First-principles data

In<sub>6</sub>P<sub>3</sub>AsSb<sub>2</sub> in P3m1, no. 156 | DFT-HSE06 | conventional cell volume: 349.4 Å³ | number of formula units Z: 1
Bi<sub>5</sub>Rh<sub>3</sub>Ce<sub>2</sub> in Cmc2<sub>1</sub>, no. 36 | DFT-r2SCAN | volume of the unit cell: 976.4 Å³ | number of formula units Z: 4
Al<sub>3</sub>BN<sub>2</sub>P<sub>2</sub> in P-4m2, no. 115 | DFT (LDA) | volume of the unit cell: 100.6 Å³ | number of formula units Z: 1
Hg<sub>5</sub>Br<sub>3</sub>Cl in Cm, no. 8 | r2SCAN+D3 | volume of the conventional unit cell: 532.6 Å³ | number of formula units Z: 2
VRh3 in R-3m | MACE-MPA-0 (machine-learned potential) | volume of the unit cell (hexagonal axes): 167.2 Å³ | number of atoms in the cell: 12 | volume per atom: 13.93 Å³
WC-type VN in P-6m2 | DFT-r2SCAN | unit-cell volume (2 atoms): 16.96 Å³ | volume per atom: 8.480 Å³
BiSbSSe<sub>2</sub> in Pm, no. 6 | PET-OMat-S+D3(BJ) (machine-learned potential) | cell volume V: 265.2 Å³ | number of formula units Z: 2
CuO in P42/mmc | DFT-PBEsol | unit cell volume (Z = 2): 42.65 Å³